Calculated properties

Crystal, Space group, Method, Result
chalcopyrite BeCN2, -, r2SCAN, ε_inf 4.60; min. optical phonon freq. (Γ point) 628 1/cm; max. Gamma-point phonon frequency (incl. LO/TO splitting) 1252 1/cm; mean infrared-active phonon frequency 935 1/cm
La4O4Te3I4, #3, r2SCAN, ε_inf 5.11
KMgAs, #129, r2SCAN, ε_inf 5.87; minimum optical vibrational frequency 102 1/cm; max. Gamma-point phonon frequency (incl. LO/TO splitting) 306 1/cm; vibrational frequency of potassium moving in phase with its own copies 110 1/cm
CdThSe3, #63, r2SCAN, ε_inf 8.93
Te4O9, #148, r2SCAN, ε_inf 4.65
KLiZrF6, #216, r2SCAN, ε_inf 2.04; minimum optical vibrational frequency 48 1/cm; max. Gamma-point phonon frequency (incl. LO/TO splitting) 601 1/cm; 1/ε_∞ − 1/ε_0 0.350
CaZrF6, #2, r2SCAN, ε_inf 2.45; min. optical phonon freq. (Γ point) 77 1/cm; max. Gamma-point phonon frequency (incl. LO/TO splitting) 657 1/cm; mean infrared-active phonon frequency 165 1/cm
Cs2Hf(BO3)2, #166, r2SCAN, ε_inf 3.14
Cs2AgLaCl6, #225, r2SCAN, ε_inf 3.00
CaGaAlS4, #82, r2SCAN, ε_inf 4.65; min. optical phonon freq. (Γ point) 98 1/cm; max. Gamma-point phonon frequency (incl. LO/TO splitting) 512 1/cm; mean infrared-active phonon frequency 151 1/cm
La3NS3, #62, r2SCAN, ε_inf 6.39; min. optical phonon freq. (Γ point) 43 1/cm; max. Gamma-point phonon frequency (incl. LO/TO splitting) 513 1/cm; mean infrared-active phonon frequency 145 1/cm
KBaIrH6, F-43m, r2SCAN, ε_inf 3.33; min. optical phonon freq. (Γ point) 104 1/cm; max. Gamma-point phonon frequency (incl. LO/TO splitting) 2022 1/cm